Simulation summary

compound; space group; case; theory; remark; result
Ag2 Mg1 Sn1 Te4; I-42m; mobile electrons; r2SCAN + SOC; The undoped crystal's own electrons and holes change the coefficient by 10 μV/K or more up to 10¹⁸ per cm³ at 600 K and up to 10¹⁹ at 900 K, and the second set's often at heavier doping and lower temperature too. Those values hang on the gap, and on giving electrons and holes the same relaxation time. r2SCAN usually makes a gap too narrow. HSE06 gives these bands a gap of 0.64 eV; "Seebeck coefficient α for a doping density of 1e+18/cm³ at 600 K -235 μV/K; Seebeck coefficient α for a doping density of 1e+19/cm³ at 600 K -230 μV/K; Seebeck coefficient α for a doping density of 1e+20/cm³ at 600 K -137 μV/K; Seebeck coefficient α for a doping density of 1e+21/cm³ at 600 K -58 μV/K"
Fe1 Ir4 Ni2 Pd1; Pm; -; DFT (PBEsol); -; "DOS within ~0.2 eV of EF 1.368 states/eV per atom; electron spin polarization in an energy window around EF -3.66 %; largest local magnetic moment (spin contribution) 2.393 Bohr magnetons"
Mg30NiFeO32; P4/mmm; -; r2SCAN+U shifted to the HSE06 gap; -; "threshold energy for direct absorption of 1 per micrometer 4.38 eV; calculated absorption onset relative to the band gap 0.86 eV; α_dir(589 nm) 0.00 per μm; ideal solar conversion efficiency of a 0.5 micron thick PV cell without phonon-assisted absorption 0.0 %"
Cd1 Cu2 Se1 Sn1 Te3; Cm; -; vdW-DF3-opt1; -; DOS within ~0.2 eV of EF 0.072 states/eV per atom
Na2 Np1 Pa1 Te4; P2/m; -; r2SCAN+rVV10; -; "mean net atomic charge of Na from Bader analysis 0.85 e; mean net atomic charge of Pa from Bader analysis 1.77 e; mean net atomic charge of Np from Bader analysis 1.60 e; mean net atomic charge of Te from Bader analysis -1.27 e"
RbCu2VS4; Ama2; V on Cu's site, site 4b at 0.25 0.4 0.25; hybrid DFT (HSE06); -; "(1+/0) level relative to the valence band maximum 0.91 eV; (1+/0) level's depth below the conduction band minimum 1.24 eV; (0/1−) level relative to the valence band maximum 1.33 eV; (0/1−) level's depth below the conduction band minimum 0.82 eV; (1−/2−) level relative to the valence band maximum 1.75 eV; (1−/2−) level's depth below the conduction band minimum 0.40 eV"
Ag2 Ge1 Se2 Te1; Imm2; -; PET-OMAD-S (machine-learned potential); without LO-TO splitting; highest phonon wavenumber at q = 0 (without LO–TO splitting) 271 cm-1
Bi2 In6 P1 Sb3; Cm; -; N12; -; calculated bandgap 0.00 eV
KLaTe2; R-3m; K on La's site, in the growth that favours it most; r2SCAN+rVV10 with HSE06 band edges; further charges may be stable; formation energy for EF in the middle of the band gap 0.47 eV
Al1 Fe1 O5 Ti1; Cmc21; at 300 K; r2SCAN+U; -; "lattice thermal conductivity (kL) 10 W/(m·K); monoisotopic lattice thermal conductivity 10 W/(m·K); phonon thermal conductivity κph in grains of size 100 nm 5.7 W/(m·K); lattice thermal diffusivity αL 3.8 mm²/s; constant-volume heat capacity 2.75 MJ/(m³ K); heat-capacity-weighted mean anharmonic linewidth relative to frequency (%) 2.6"
GaBNSb; P3m1; -; DFT (r2SCAN); -; "unit-cell edge length a 3.455 angstrom; lattice parameter c 5.832 angstrom; density ρ 5.956 g cm⁻³; average nearest-neighbour interatomic distance 1.861 angstrom; minimum first-shell distance around B 1.564 angstrom; d_max from B to its first coordination shell 1.564 angstrom"
(0 0 1)-oriented Fe5 Hf6 Ni1 surface; Immm; 13.2 Å film; DFT (r2SCAN); -; surface energy γ 2.46 J/m^2